First-principles data

- Ti2Co7 (Fmmm): r²SCAN principal EFG component Vzz at the Ti site 2.13 ×10²¹ V/m², asymmetry parameter of the electric field gradient at Ti 0.80, magnitude of the Ti quadrupole coupling constant 12.7 MHz, highest Ti NQR frequency 2.54 MHz
- Al2S2Te (I41md): HSE (remark: doubtful: two programs disagree under PBEsol) cell volume per atom 25.7 A^3/atom